Formula  Symmetry  Functional  Remark  Result
Sr5Ge3  I4/mcm  r2SCAN  -  unit cell volume (Z = 4) 1051 Å³; volume per atom 32.84 Å³
PtAlPb  Imma  PET-OMAD-S (machine-learned potential)  -  unit cell volume (Z = 4) 230.2 Å³
Sn5C4Ge  No. 160  PET-OMAD-S (machine-learned potential)  doubtful: it relaxed to a cell whose proportions differ from the given one's by over 8%  unit cell volume (hexagonal axes) 537.0 Å³; number of formula units Z 3
K3Cu2Cl9  No. 15  r2SCAN  -  unit cell volume (Z = 4) 1414 Å³
MgAu2Al  No. 225  SCAN  -  unit cell volume 256.5 Å³; number of atoms in the cell 16; volume per atom 16.03 Å³
Pt4Cu5Al3  No. 156  MACE-MPA-0 (machine-learned potential)  -  unit cell volume 165.8 Å³; number of atoms in the cell 12
ZnAg2TiS4  No. 82  OFR2  -  unit cell volume (Z = 2) 340.9 Å³
ZnAg3  No. 65  LDA  -  unit cell volume (8 atoms) 123.1 Å³
LaIr2B2N  No. 139  LAK  -  unit cell volume (12 atoms) 156.9 Å³
CsMn2PuCl8  R-3  r2SCAN+U+rVV10  -  unit cell volume (hexagonal axes) 1032 Å³; number of formula units Z 3
Fe2Co3Ni3  P4mm  PBEsol  -  unit cell volume 84.46 Å³; number of formula units Z 1; volume per atom 10.56 Å³
VCrB3  Cmcm  r2SCAN  -  unit cell volume (Z = 4) 164.2 Å³; volume per atom 8.210 Å³
BaCaSb  No. 129  PBEsol  -  unit cell volume 213.7 Å³; number of atoms in the cell 6; volume per atom 35.61 Å³
Ba2BC2N2(CN)  Cm  r2SCAN  -  unit cell volume 357.7 Å³; number of atoms in the cell 18
ZrMnZn2Cu2  Imm2  PBEsol  -  unit cell volume 167.5 Å³; number of atoms in the cell 12
KPt3O6  No. 65  r2SCAN  -  unit cell volume (Z = 2) 243.2 Å³